Simulation summary

Within DFT-LDA, IrCo2Cu2Al in Imm2 (remark: another spin order may be lower) is found to have a magnetic moment per formula unit of 2.18 μB.
orthorhombic perovskite cadmium metastannate was studied in r2SCAN meta-GGA, where its net moment equals 0.00 μB/formula unit.
Zn3InFeO6 in Cm was studied in PBE+U, where its magnetic moment equals 0.00 μB/formula unit.
Within r2SCAN+rVV10, ThZr2Se3S3 in C2/m is found to have a total magnetization of 0.00 μB per formula unit.
Within LAK, linnaeite (tricobalt tetrasulfide) (remark: in its own antiferromagnetic order) is found to have a net moment of 0.00 μB/formula unit.
Ca2Y2Fe3O9 in P1 was studied in r2SCAN meta-GGA, where its magnetic moment per formula unit equals 0.00 μB.
Mn2Fe3Pd7 in Fmmm was studied in DFT (PBEsol) (remark: not the ground state), where its total spin moment per formula unit equals 18.85 μB.
Within DFT (PBE), RbNbCl6 in C2/c is found to have a total magnetic moment of 0.00 μB per formula unit.
Within r2SCAN meta-GGA, copper(II) phosphate in R3 is found to have a net moment per formula unit of 0.00 μB.
Ce3NbO6Cl3 in P63/m was studied in r2SCAN+U, where its total spin moment per formula unit equals 2.00 μB.
Within r2SCAN+rVV10, NaGeSbTe3 in P3m1 is found to have a magnetic moment per formula unit of 0.00 μB.
Within r2SCAN+rVV10, SrZnBr4 in I41/a is found to have a total spin moment per formula unit of 0.00 μB.